DFT results

crystal & symmetry & system & functional & longest C bond length in the first coordination shell [angstrom] & dilatation ΔV/V [%] \\
\hline
C20H14F4O4 & P-1, No. 2 & 2 GPa & r2SCAN+D3(BJ) & 1.490 & -11.32 \\